First-principles data

thallium scandium chromium fluoride Tl₂ScCrF₆ in I4/mmm | r²SCAN+U | theoretical density: 6.17 g/cm³ | ΔE vs. competing phases: 161 meV atom⁻¹
LiLuO2 in I41/amd | PBE | volume: 12 A^3/atom
Be4OF6 in P21 | r²SCAN | theoretical density: 2.64 g/cm³ | ΔE vs. competing phases: 37 meV atom⁻¹ | cohesive energy (E_coh): 5.49 eV/atom
Na₂ZrTeO₆ in R-3 | r²SCAN | clamped-ion dielectric permittivity ε(∞): 3.79 | min ω_opt(Γ): 77 cm⁻¹ | ω_max(Γ) with LO–TO splitting: 855 cm⁻¹ | average frequency ω_avg of the polar lattice vibrations: 106 cm⁻¹